Task: estimate the r2SCAN meta-GGA result for double perovskite TmSr2SbO6.
Answer: elastic tensor component C46 4.4 GPa

Task: estimate the r2SCAN+rVV10 result for CdAgAsTe3 (space group #9).
Answer: average volume of silver atoms by Bader partitioning 23.2 Å³, average volume of cadmium atoms by Bader partitioning 23.2 Å³, average volume of arsenic atoms by Bader partitioning 23.9 Å³ and average volume of tellurium atoms by Bader partitioning 35.4 Å³

Task: estimate the r2SCAN meta-GGA result for Li2Fe2Os2O9 (space group P-3c1).
Answer: bulk modulus B 164 GPa

Task: estimate the HSE06 hybrid DFT result for CsCN7 (space group P212121).
Answer: calculated band gap 4.6 eV

Q: What does HSE06 hybrid DFT give for CrPbCsF6 (space group #74)?
A: The maximum absolute local magnetic moment on Cr (atomic-sphere integration) is 2.42 Bohr magnetons.

Task: estimate the r2SCAN meta-GGA result for ordered Sc0.125Al0.875N (space group #8).
Answer: rate of change of band-gap energy with temperature at 300 K -0.64 meV/K, zero-point renormalization of the band gap -492 meV, Eg(300 K) − Eg(static lattice) -584 meV, thermal shift of the energy gap on going from 0 to 300 K -92 meV and mean ε∞ 4.50

Q: What does r2SCAN+U give for V2FeO6 (space group #12) (remark: without LO-TO splitting)?
A: The maximum zone-center phonon frequency (no LO-TO splitting) is 926 1/cm.

Task: estimate the r2SCAN + SOC result for free holes in ordered Hf0.25Zr0.75S2 (space group #166) (remark: The undoped crystal's own electrons and holes change the coefficient by 10 μV/K or more up to 10¹⁸ per cm³ at 900 K, and the second set's often at heavier doping and lower temperature too. Those values hang on the gap, and on giving electrons and holes the same relaxation time. r2SCAN usually makes a gap too narrow. HSE06 gives these bands a gap of 1.60 eV).
Answer: Seebeck coefficient at 600 K and a carrier concentration of 1e+18 cm⁻³ 680 μV K⁻¹, Seebeck coefficient at 600 K and a carrier concentration of 1e+19 cm⁻³ 482 μV K⁻¹, Seebeck coefficient at 600 K and a carrier concentration of 1e+20 cm⁻³ 285 μV K⁻¹ and Seebeck coefficient at 600 K and a carrier concentration of 1e+21 cm⁻³ 110 μV K⁻¹

Task: estimate the DFT (PBEsol) result for RbSbTe2 (space group #160).
Answer: formation energy from the elements -0.5 eV atom⁻¹

Q: What does r2SCAN meta-GGA give for BeLiB14 (space group #74)?
A: The plasma energy is 2.33 eV, the root-mean-square Fermi velocity is 3.22 ×10⁵ m/s, the ρλ is 31.0 ×10⁻¹⁶ Ω m², the ħω_p,min is 1.86 eV, the ħω_p (max) is 2.84 eV and the ρλ along the most favorable axis is 23.2 ×10⁻¹⁶ Ω m².

Q: What does r2SCAN meta-GGA give for BiYSr2O6 (space group #225)?
A: The main component Vzz of the EFG tensor at Sr is 0.00 ×10²¹ V/m², the main component Vzz of the EFG tensor at Y is 0.00 ×10²¹ V/m², the main component Vzz of the EFG tensor at Bi is 0.00 ×10²¹ V/m², the main component Vzz of the EFG tensor at O is 6.16 ×10²¹ V/m², the O quadrupolar asymmetry parameter ηQ is 0.00 and the magnitude of the O quadrupole coupling constant is 3.81 MHz.

Q: What does HSE06 hybrid DFT give for a neutral Sr vacancy in SrAuF4 (space group I4/mcm) (24-atom cell, from the pure elements) (remark: doubtful: it includes the strain energy of another functional's geometry)?
A: The formation enthalpy is 8.0 eV.

Q: What does r2SCAN meta-GGA give for La3Si2O (space group #15)?
A: The ρ is 5.35 g cm⁻³.

Task: estimate the r2SCAN+rVV10 with HSE06 band edges result for a perovskite PrScO3(101)/orthorhombic AgCuS(110) junction, coincidence cell 2 (remark: 4f levels left out).
Answer: VBO (PrScO3 relative to AgCuS) -1.80 eV and CBO (PrScO3 relative to AgCuS) 3.13 eV

Task: estimate the r2SCAN+rVV10 result for tetragonal Sn(101) on tetragonal MoSi2(001), coincidence cell 4.
Answer: work per unit area to separate the interface into two free surfaces 1.62 J m-2, minimum atom–atom distance between film and substrate 2.62 Å and contact potential difference (CPD) -0.140 eV

Q: What does SevenNet-l3i5 (machine-learned potential) give for AgAu2Mg3 (space group #123)?
A: The bulk modulus B is 76 GPa.

Q: What does r2SCAN+rVV10 give for Rb3KBr4 (space group Cmmm)?
A: The energy spacing of the two uppermost valence bands is 0.00 eV.

Q: What does r2SCAN+U give for Li2CrVP2O10H2 (space group #2)?
A: The shortest H–O distance is 0.98 Å, the shortest P–O distance is 1.53 Å, the shortest Cr–O distance is 1.98 Å, the shortest Li–O distance is 1.98 Å and the shortest V–O distance is 1.99 Å.

Task: estimate the r2SCAN meta-GGA result for ditungsten trinitride (space group #8).
Answer: ρ 12.52 g cm⁻³, energy relative to competing phases -112 meV/atom, energy of cohesion 6.62 eV atom⁻¹ and total DOS at the Fermi energy 0.02 per eV per atom

Q: What does r2SCAN+rVV10 give for C13H11Cl2N3O3 (space group #4)?
A: The formation energy from the elements is -0.2 eV atom⁻¹.

Task: estimate the r2SCAN meta-GGA result for Ga3PAsSb (space group Imm2) (on the lattice of Al3PAsSb).
Answer: average distance from each atom to its closest neighbor 2.472 Å and Ga-site bond length averaged over the 4 nearest neighbours 2.502 Å

Q: What does r2SCAN+rVV10 shifted to the HSE06 gap give for NbSrCsS4 (space group #11)?
A: The long-wavelength refractive index is 2.17, the high-frequency relative permittivity is 4.72, the refractive index n (λ = 589 nm) is 2.30, the static electronic birefringence is 0.059, the birefringence Δn at 589 nm is 0.075 and the νd is 11.

Q: What does HSE06+D3(BJ) give for N2S3O (space group #9)?
A: The calculated band gap is 3.1 eV.

Task: estimate the DFT (PBEsol) result for Hg3Mg3Se5Te (space group #156).
Answer: C44 11.94 GPa, νH 0.367, polycrystalline longitudinal sound velocity 3.333 km/s, aggregate shear-wave velocity VS 1.527 km/s and elastic Debye temperature θD 167.8 K